Compound & Symmetry & Method & Lowest photon energy with direct absorption coefficient α_dir ≥ 1 μm⁻¹ [eV] & Computed offset of the absorption onset above the band gap [eV] & Lowest photon energy with direct absorption coefficient α_dir ≥ 10 μm⁻¹ [eV] & Direct-transition absorption coefficient α(589 nm) [per μm] & Ideal solar conversion efficiency of a 0.5 micron thick PV cell without phonon-assisted absorption [%] \\
\hline
BaAg2CuV2O8 & P-1 & r2SCAN shifted to the HSE06 gap & 3.12 & 0.01 & 5.02 & 0.00 & 2.9 \\
triclinic AsF5Pb & #1 & r2SCAN shifted to the HSE06 gap + spin-orbit coupling & 5.57 & 0.23 & 5.73 & 0.00 & 0.0 \\
orthorhombic ordered Cs0.5K0.5C & #62 & r2SCAN shifted to the HSE06 gap & 5.01 & 0.27 & 5.52 & 0.00 & 0.0 \\
monoclinic ordered BaGe0.5Si1.5O5 & #4 & r2SCAN shifted to the HSE06 gap & 6.41 & 0.32 & 7.68 & 0.00 & 0.0 \\
monoclinic CH3NH3SnCl3 & #6 & r2SCAN+rVV10 shifted to the HSE06 gap & 2.79 & 0.02 & 3.19 & 0.00 & 7.1 \\
triclinic C19H21NO3 & #1 & r2SCAN+rVV10 shifted to the HSE06 gap & 5.07 & 0.03 & 5.08 & 0.00 & 0.0 \\
tetragonal AlMoO9P2 & #130 & r2SCAN+U shifted to the HSE06 gap & 3.99 & 0.52 & 4.99 & 0.00 & 0.5 \\
monazite-type lead selenate & - & r2SCAN shifted to the HSE06 gap & 5.09 & 0.08 & 5.32 & 0.00 & 0.0 \\
hodgkinsonite (H2MnO6SiZn2) & - & r2SCAN+U shifted to the HSE06 gap & 4.35 & 1.54 & 5.80 & 0.00 & 1.0 \\
triclinic C15H15N3S & #2 & r2SCAN+rVV10 shifted to the HSE06 gap & 3.53 & 0.17 & 3.66 & 0.00 & 1.1 \\
trigonal Cl6NiRbY & #149 & r2SCAN+U+rVV10 shifted to the HSE06 gap & 5.00 & 0.33 & 5.08 & 0.00 & 0.0 \\
rhombohedral MgMnO2 & #166 & r2SCAN+U shifted to the HSE06 gap & 4.50 & 0.90 & 5.21 & 0.00 & 0.0 \\